Computed values

B2 CuPd (Pm-3m) by PBE => unit cell volume (2 atoms) 27.41 Å³, volume per atom 13.71 Å³